First-principles data

crystal & space group & method & theoretical energy difference ΔE (absorption onset minus band gap) [eV] & direct optical absorption onset E$_{onset}$ at 10 μm⁻¹ [eV] & direct contribution to the absorption coefficient at 589 nm [per μm] & ideal PCE at 0.5 μm absorber thickness (direct transitions only) [%] \\
\hline
Ag$_{2}$TlAsS$_{4}$ & I222 & r2SCAN shifted to the HSE06 gap & 0.80 & 2.97 & 0.061 & 9.0 \\